ZnGaPS [R3m] was studied in r²SCAN, where its electronic contribution to the dielectric constant equals 7.25, its vibrational part of the static dielectric constant equals 2.81, its refr. index equals 2.69, its optical birefringence equals 0.061, its reflectivity below the band gap equals 0.210 and its αel equals 12.9 Å³ per formula unit.
CdPbTeO6 [P312] (cell parameters taken from CdSnTeO6) was studied in r²SCAN, where its minimum optical phonon frequency ω_min at the Γ point (imaginary modes negative) equals 52.79 cm-1.
Within r²SCAN, MgPd2Zn10 [Fmmm] is found to have a Drude plasma frequency of 5.92 eV, an rms electron group velocity at EF of 8.74 ×10⁵ m/s, a product of resistivity and mean free path of 13.3 ×10⁻¹⁶ Ω m², a lowest plasma frequency ωp of 5.76 eV, a ħω_p (max) of 6.08 eV and a product of bulk resistivity and mean free path (ρ0λ) along the optimal axis of 12.7 ×10⁻¹⁶ Ω m².
Within r2SCAN+rVV10, amorphous Hf75Sr19Al6 oxynitride with 28% N (remark: a learned potential made the glass) is found to have a specific mass of 8.25 g cm⁻³.